Computed values

GaB3N2P2 (Amm2, #38) by PET-MAD-S 1.6 (machine-learned potential) => volume of the conventional unit cell (Z = 2) 166.6 Å³, volume per atom 10.41 Å³
MoSSe (Cm, #8) by r2SCAN+D3(BJ) => volume of the conventional unit cell (Z = 4) 230.1 Å³
Ta-V-Mo compound Ta3V2Mo3 (Immm, #71) by DFT (PBEsol) => conventional cell volume 248.9 Å³, number of atoms in the cell 16
Lu2ScAu2 (P4/mbm) by DFT (LDA) => unit-cell volume 213.5 Å³, number of formula units Z 2
SrMgPtGe2 (I-4m2) by DFT (PBEsol) => unit-cell volume (10 atoms) 200.8 Å³
Ti4Ga2CN (P-3m1, #164) by DFT (PBEsol) => unit cell volume (Z = 1) 104.1 Å³
cubic ZrN by PET-OMat-S (machine-learned potential) => volume of the conventional unit cell (Z = 4) 97.08 Å³
Mn-Al compound Mn2Al (P-62m, #189) by DFT (PBEsol) => unit cell volume 106.7 Å³, number of formula units Z 3
K2Te (potassium telluride) (P6_3/mmc, #194) by PET-OMat-S (machine-learned potential) => volume of the conventional unit cell (Z = 2) 234.3 Å³
ZrIn2N3 (zirconium indium nitride) (Immm, #71) by DFT (PBE) => cell volume 162.3 Å³, number of atoms in the cell 12
CeLuK2F8 (cerium lutetium potassium fluoride) (P4/mmm, #123) by SevenNet-0 (machine-learned potential) => cell volume (Z = 2) 384.9 Å³
A15 Ti3Ir by PET-MAD-S 1.6 (machine-learned potential) => conventional cell volume (Z = 2) 125.2 Å³, volume per atom 15.65 Å³
Pd2TiO6 (palladium titanium oxide) (C2/m, #12) by DFT (r2SCAN) => cell volume 611.3 Å³, number of atoms in the cell 54
RuAuF6 (ruthenium gold fluoride) (R-3, #148) by MACE-MPA-0 (machine-learned potential) (remark: not the ground state) => unit-cell volume (hexagonal axes) 375.3 Å³, number of atoms in the cell 24
Cs2Sr2U2O9 (cesium strontium uranium oxide) (P-3m1, #164) by DFT (r2SCAN) => volume of the conventional unit cell 262.7 Å³, number of formula units Z 1
Fe-Co-Ni compound Fe3Co2Ni (P-3m1, #164) by MACE-MPA-0 (machine-learned potential) => conventional cell volume (Z = 1) 70.14 Å³